Computed values

- WNb2 in P-3m1: PBEsol volume of the unit cell (Z = 1) 50.27 Å³
- rock-salt barium selenide in Fm-3m: PET-OMAD-S (machine-learned potential) volume of the unit cell 282.5 Å³, number of formula units Z 4
- vanadium nitride (VN) in P63/mmc: LAK volume of the unit cell (4 atoms) 34.87 Å³
- MnV4O5 in C2/m: r2SCAN+U volume of the unit cell 204.0 Å³, number of atoms in the cell 20
- SrNb3O6 in R3m: SevenNet-0 (machine-learned potential) volume of the unit cell (hexagonal axes) 374.0 Å³, number of atoms in the cell 30, volume per atom 12.47 Å³
- Ga2AsN in Cm: r2SCAN volume of the unit cell 389.0 Å³, number of formula units Z 6
- ZrVC2 in R-3m: PBE volume of the unit cell (hexagonal axes, Z = 3) 131.3 Å³, volume per atom 10.94 Å³
- Y3Al2S6 in C2/m: PET-MAD-S 1.6 (machine-learned potential) volume of the unit cell (Z = 2) 454.5 Å³